Compound & Space group & Theory & Remark & Result \\
\hline
chalcopyrite magnesium germanium diarsenide & - & PET-OMAD-S+D3(BJ) (machine-learned potential) & - & unit cell volume (16 atoms) 381.5 Å³ \\
KBiPo$_2$ & R-3m & r2SCAN+rVV10 & - & unit cell volume (hexagonal axes, Z = 3) 467.3 Å³ \\
Mg$_7$CdGe$_8$As$_{12}$P$_4$ & P1 & r2SCANh & - & unit cell volume (32 atoms) 763.8 Å³ \\
Cu7AuGa8O16 & C2/m & r2SCANh & - & unit cell volume (64 atoms) 700.2 Å³; volume per atom 10.94 Å³ \\
Li$_2$NiIn$_8$ & P4/mmm & r²SCAN & - & unit cell volume (Z = 1) 240.2 Å³; volume per atom 21.84 Å³ \\
Ni5Ge & Cmmm & PET-OMat-S (machine-learned potential) & - & unit cell volume (Z = 2) 133.8 Å³ \\
TiSnS3Se & P3m1 & PBE+D3(BJ) & - & unit cell volume (6 atoms) 126.6 Å³ \\
CdZnSSe & P3m1 & WC & - & unit cell volume (4 atoms) 93.97 Å³ \\
Zr6Mn7 & C2/m & r²SCAN & - & unit cell volume 467.5 Å³; number of atoms in the cell 26 \\
Heusler ZrAu2In & Fm-3m & PET-OMAD-S (machine-learned potential) & - & unit cell volume 302.7 Å³; number of atoms in the cell 16 \\
HfZr$_2$TiO$_8$ & C222 & rev-vdW-DF2 & - & unit cell volume 326.8 Å³; number of formula units Z 2 \\
tetragonal yttrium orthoniobate & - & HSE & - & unit cell volume 294.9 Å³; number of formula units Z 4 \\
CuGaSiTe$_4$ & I-4 & r2SCAN+rVV10 & - & unit cell volume 404.0 Å³; number of formula units Z 2; volume per atom 28.86 Å³ \\
BaInGe & Pnma & SevenNet-0 (machine-learned potential) & - & unit cell volume 371.5 Å³; number of formula units Z 4 \\
fct PtFe & - & GGA-PBEsol & not the ground state & unit cell volume 26.63 Å³; number of atoms in the cell 2 \\
ZnRe$_2$O$_8$ (zinc perrhenate) & P-3m1 & r2SCAN+rVV10 & - & unit cell volume (Z = 1) 169.7 Å³ \\